Simulation summary

Crystal, Space group, Method, Remark, Direct absorption edge (α = 1 μm⁻¹) [eV], Computed onset energy in excess of the band gap E_g [eV], Direct absorption edge (α = 10 μm⁻¹) [eV], α at 589 nm (direct transitions only) [per μm], η_max of an ideal 0.5 μm thick solar cell (direct transitions only) [%]
monoclinic TmRbP4O12, P2_1/c, r2SCAN shifted to the HSE06 gap, 4f levels left out, 8.34, 0.76, 8.80, 0.00, 0.0
Li2TlI2Br, P-4m2, r2SCAN+rVV10 shifted to the HSE06 gap, -, 4.20, 0.52, 4.47, 0.00, 0.0
monoclinic ThSr3Na2S6, C2/m, r2SCAN+rVV10 shifted to the HSE06 gap, -, 3.95, 0.41, 4.15, 0.00, 0.1
MgNiO2, I41/amd, r2SCAN+U shifted to the HSE06 gap, -, 5.26, 0.26, 5.42, 0.00, 0.0
monoclinic BiTm2K3Se6, C2/m, r2SCAN+rVV10 shifted to the HSE06 gap, 4f levels left out, 3.56, 0.22, 3.67, 0.00, 0.9
monoclinic TbLiP4O12, C2/c, r2SCAN shifted to the HSE06 gap, 4f levels left out, 8.61, 0.49, 8.94, 0.00, 0.0
rhombohedral RuFrF6, R-3m, r2SCAN shifted to the HSE06 gap, -, 3.93, 0.01, 5.68, 0.00, 0.1
Li2Ca2Si5O13, P-1, r2SCAN shifted to the HSE06 gap, -, 7.40, 0.69, 8.48, 0.00, 0.0
orthorhombic TcNa5O4F2, Amm2, r2SCAN shifted to the HSE06 gap, -, 2.96, 0.03, 3.19, 0.00, 5.0
tetragonal UK2CsF8, I4/mmm, r2SCAN+U shifted to the HSE06 gap, -, 5.72, 2.31, 5.79, 0.00, 0.0
monoclinic VCdBr4, C2/m, r2SCAN+U+rVV10 shifted to the HSE06 gap, -, 3.68, 0.55, 4.16, 0.00, 0.9
triclinic C12H11Br2HgN3O2, P-1, r2SCAN+rVV10 shifted to the HSE06 gap, -, 2.79, 0.06, 2.91, 0.00, 6.2
monoclinic NpNaK2O4, P2/m, r2SCAN shifted to the HSE06 gap, -, 3.47, 0.16, 3.49, 0.00, 1.3
NaAlO2, P41212, r2SCAN shifted to the HSE06 gap, -, 6.30, 0.84, 6.74, 0.00, 0.0
FeSeCl7, P1, r2SCAN+U+rVV10 shifted to the HSE06 gap, -, 3.53, 0.08, 3.74, 0.00, 1.2
monoclinic C14H15N3O, P2_1, r2SCAN+rVV10 shifted to the HSE06 gap, -, 5.15, 0.71, 5.59, 0.00, 0.0